CHGNet 0.3.0 (machine-learned potential) run on ScMnAsO (#129), (001)-plane biaxial strain: +1% finished: lowest zone-center optical phonon frequency (negative if imaginary) = -38.18 cm^-1